Computed values

- trigonal SrGe₄O₉ (P321): r²SCAN cell volume 534.7 Å³, number of atoms in the cell 42, volume per atom 12.73 Å³
- CaPtO3 (Cmcm): r²SCAN cell volume (20 atoms) 228.4 Å³, volume per atom 11.42 Å³
- tetragonal In₂GaPSb₂ (I-4m2): PET-MAD-S 1.6 (machine-learned potential) cell volume 356.4 Å³, number of formula units Z 2
- rock-salt YSb (Fm-3m): r²SCAN cell volume (8 atoms) 239.7 Å³, volume per atom 29.96 Å³